## Br6HgIn2Na2 (C2/m, #12)
r2SCAN+rVV10 results
sodium electric field gradient (Vzz): -0.68 ×10²¹ V/m²
quadrupole asymmetry parameter for sodium: 0.35
magnitude of CQ(Na): 1.70 MHz
highest-frequency Na NQR line: 0.867 MHz
indium electric field gradient (Vzz): -15.1 ×10²¹ V/m²
quadrupole asymmetry parameter for indium: 0.13

## B4NbTaW2 (Pmm2, #25)
r²SCAN results
tantalum electric field gradient (Vzz): 3.03 ×10²¹ V/m²
quadrupole asymmetry parameter for tantalum: 0.49
magnitude of CQ(Ta): 233 MHz
highest-frequency Ta NQR line: 48.6 MHz
niobium electric field gradient (Vzz): 1.00 ×10²¹ V/m²
quadrupole asymmetry parameter for niobium: 0.97

## Au3Ge2Sr3 (Cmcm, #63)
r²SCAN results
germanium electric field gradient (Vzz): -8.23 ×10²¹ V/m²
quadrupole asymmetry parameter for germanium: 0.77
magnitude of CQ(Ge): 39.0 MHz
highest-frequency Ge NQR line: 6.17 MHz

## NaP2S6V (Fdd2, #43)
r²SCAN results
sodium electric field gradient (Vzz): -0.30 ×10²¹ V/m²
quadrupole asymmetry parameter for sodium: 0.24
magnitude of CQ(Na): 0.762 MHz
highest-frequency Na NQR line: 0.385 MHz
vanadium electric field gradient (Vzz): 6.39 ×10²¹ V/m²
quadrupole asymmetry parameter for vanadium: 0.50